Ti2MnPdSb2 in R3m
functional: DFT-r2SCAN
net moment per formula unit: 0.00 μB

hexagonal MnCoGe in P63/mmc
functional: DFT (LDA)
net moment per formula unit: 2.96 μB

KNa3In4O8 in R-3m
functional: DFT-r2SCAN
net moment per formula unit: 0.00 μB

α-tantalum hemicarbide
functional: r²SCAN+rVV10
net moment per formula unit: 0.00 μB

Mg4As2Te in P63/mmc
functional: HSE06+D3
net moment per formula unit: 0.00 μB

Mn4Pd5Ag in Pmmm
functional: DFT-r2SCAN
net moment per formula unit: 0.00 μB

Mg2HfB6 in P6/mmm
functional: DFT-r2SCAN
net moment per formula unit: 0.00 μB

MnNi5 in Cmmm
functional: DFT-r2SCAN
net moment per formula unit: 7.03 μB

Li3Si in Fm-3m
functional: DFT-r2SCAN
net moment per formula unit: 0.00 μB

BaIrO3 in Pm-3m
functional: revTPSS
net moment per formula unit: 0.00 μB

MnPd2In in Fm-3m
functional: DFT (LDA)
net moment per formula unit: 4.02 μB

Si2(CN2)N2 in P42/m
functional: DFT-r2SCAN
net moment per formula unit: 0.00 μB

Ga10O14S in C2/m
functional: DFT-r2SCAN
net moment per formula unit: 0.00 μB

Zn3NiTe5 in P3
functional: r²SCAN+rVV10
remark: the magnetic order is undecided
net moment per formula unit: 0.27 μB

KTb2NiO5 in Pnma
functional: r²SCAN+U
remark: 4f moments left out; the magnetic order is undecided
net moment per formula unit: 1.00 μB

orthorhombic strontium molybdate(IV)
functional: DFT-r2SCAN
net moment per formula unit: 0.00 μB

Mn2IrIn in F-43m
functional: MS-PBEl
net moment per formula unit: 0.45 μB

Sc6HO in P-31c
functional: DFT-r2SCAN
remark: the magnetic order is undecided
net moment per formula unit: 0.00 μB

Hg3O(AsO4) in P21/c
functional: DFT-r2SCAN
net moment per formula unit: 0.00 μB

Ra2LaTaO6 in R-3
functional: DFT-HSE06
net moment per formula unit: 0.00 μB

triiron silicide (Fe3Si) in P4/mmm
functional: DFT-r2SCAN
net moment per formula unit: 7.14 μB

NaAl3P2S2 in P-4m2
functional: DFT-r2SCAN
net moment per formula unit: 0.00 μB

Mn4Rh4Co3IrSi4 in P-43m
functional: DFT-r2SCAN
remark: another spin order may be lower
net moment per formula unit: 20.00 μB

triclinic perovskite bismuth nickelate
functional: r²SCAN+U
net moment per formula unit: 0.00 μB